{"formula": "CoSb3(PO4)6", "sg": "P1", "case": "121Sb Mössbauer spectrum", "xc": "r2SCAN", "mean isomer shift δ with respect to InSb [mm/s]": 10.04}
{"formula": "Im-3m Cr(110) on P4mm PbTiO3(210)", "xc": "r2SCAN+rVV10", "d_min (film–substrate) [Å]": 1.98, "interface dipole potential step ΔV [eV]": 1.45}
{"formula": "Li3V(HPO4)(PO4)(OH)", "sg": "C2/m", "xc": "r2SCAN+U", "site-resolved magnetic moment (V) [μB]": 1.55}
{"formula": "KBeInSiS4", "sg": "C2", "xc": "HSE06", "calculated band-gap energy [eV]": 2.84}
{"formula": "YScAg6", "sg": "C2/m", "xc": "r2SCAN", "remark": "metallic, and in good metals electrons carry most of the heat", "Pugh's ductility index (B/G)": 3.17, "longitudinal speed of sound [km/s]": 3.90, "sound velocity vT (shear mode) [km/s]": 1.84, "mean sound velocity vm [km/s]": 2.07, "θD [K]": 231, "minimum lattice thermal conductivity κ_min [W/m-K]": 0.59}
{"formula": "TaCo4Al3", "sg": "I4/mmm", "xc": "r2SCAN", "D_calc [g cm⁻³]": 8.47, "energy relative to the most stable decomposition products [meV per atom]": 26, "atomisation energy per atom [eV atom⁻¹]": 5.20, "N(EF) [per eV per atom]": 0.25}
{"formula": "MgZnSSe", "sg": "Pm", "case": "+0.8% equibiaxial strain in (001)", "xc": "LDA", "calculated band-gap energy [eV]": 1.95}
{"formula": "W2CuCS2", "sg": "P3m1", "xc": "r2SCAN", "volume [Å^3/atom]": 14.3}
{"formula": "Ba2NCl", "sg": "R-3m", "case": "holes", "xc": "HSE06 + SOC", "Seebeck coefficient S at T = 600 K and doping concentration 1e+18 cm⁻³ [μV/K]": 782, "Seebeck coefficient S at T = 600 K and doping concentration 1e+19 cm⁻³ [μV/K]": 584, "Seebeck coefficient S at T = 600 K and doping concentration 1e+20 cm⁻³ [μV/K]": 386, "Seebeck coefficient S at T = 600 K and doping concentration 1e+21 cm⁻³ [μV/K]": 193}
{"formula": "TaPt", "sg": "P4/mmm", "xc": "LDA", "E_f [eV atom⁻¹]": -0.68}
{"formula": "Zr3Zn5", "sg": "Amm2", "xc": "r2SCAN", "E_f [eV atom⁻¹]": -0.24}
{"formula": "ZrPd12Al3", "sg": "P4/mmm", "xc": "r2SCAN", "unscreened Drude ħω_p [eV]": 3.66, "minimum Drude plasma frequency over polarization directions [eV]": 2.60, "solar energy absorption of an opaque layer [%]": 40, "luminous transmittance of a 10 nm thick film [%]": 13, "energy width ΔE of the hyperbolic window [eV]": 0.00, "absorptive part ε2 of the interband dielectric function averaged from 800 to 2500 nm": 32}
{"formula": "In2SnSe", "sg": "I-42d", "xc": "r2SCAN+rVV10", "D_calc [g cm⁻³]": 5.45, "energy relative to the most stable decomposition products [meV per atom]": 54, "atomisation energy per atom [eV atom⁻¹]": 3.15}
{"formula": "K4Pa3SnO12", "sg": "Im-3m", "xc": "r2SCAN", "calculated band-gap energy [eV]": 0.00}
{"formula": "Cu2ScO4", "sg": "C2/c", "xc": "r2SCAN+U", "D_calc [g cm⁻³]": 5.66, "energy relative to the most stable decomposition products [meV per atom]": 33}
{"formula": "Sc5ZrAs6", "sg": "C2/m", "xc": "r2SCAN", "unscreened Drude ħω_p [eV]": 3.53, "minimum Drude plasma frequency over polarization directions [eV]": 3.46, "energy of the lowest plasmon mode [eV]": 17.52, "solar energy absorption of an opaque layer [%]": 58, "luminous transmittance of a 10 nm thick film [%]": 30, "energy width ΔE of the hyperbolic window [eV]": 0.00}
{"formula": "Ba2Zn2B6O13(001) surface", "sg": "P-1", "case": "top layer Zn, then 2 O, from the bulk band edges", "xc": "r2SCAN", "surface ionization potential (IP) [eV]": 6.30}
{"formula": "FeCoPdNi", "sg": "P2/m", "case": "+1% equibiaxial strain in (001)", "xc": "PBEsol", "calculated band-gap energy [eV]": 0.00}
{"formula": "ZrIrZn11", "sg": "C2/m", "xc": "r2SCAN", "Zr 4d orbital occupancy per atom": 3.7, "zirconium 4d band centre (filled states only, Fermi level at zero) [eV]": -1.92, "Ir 5d orbital occupancy per atom": 8.6, "iridium 5d band centre (filled states only, Fermi level at zero) [eV]": -2.93, "Zn 3d orbital occupancy per atom": 10, "zinc 3d band centre (filled states only, Fermi level at zero) [eV]": -7.74}
{"formula": "La2AuInTe5", "sg": "Cmc2_1", "xc": "r2SCAN+rVV10", "hole effective mass along the b axis [m_e]": 0.41, "hole mass along the a-axis [m_e]": 1.2, "effective hole mass along the crystallographic c axis [m_e]": 2.5}
{"formula": "Ta4W3Cr", "sg": "P4/mmm", "xc": "r2SCAN", "average Bader volume per Ta atom [Å^3]": 15.1, "average Bader volume per W atom [Å^3]": 18.8, "average Bader volume per Cr atom [Å^3]": 13.8}
{"formula": "BaPb2", "sg": "Pnma", "xc": "PBEsol+D3(BJ)", "calculated band-gap energy [eV]": 0.00}
{"formula": "Ga2TeS4", "sg": "I4/m", "case": "electrons", "xc": "r2SCAN + SOC", "Seebeck coefficient S at T = 300 K and doping concentration 1e+18 cm⁻³ [μV/K]": -579, "Seebeck coefficient S at T = 300 K and doping concentration 1e+19 cm⁻³ [μV/K]": -383, "Seebeck coefficient S at T = 300 K and doping concentration 1e+20 cm⁻³ [μV/K]": -201, "Seebeck coefficient S at T = 300 K and doping concentration 1e+21 cm⁻³ [μV/K]": -73}
{"formula": "Nb2Os3Sn2", "sg": "R3m", "xc": "PBEsol", "remark": "doubtful: the gap is so narrow that the bands may be crossed or inverted", "calculated minimum vertical band gap [eV]": 0.667}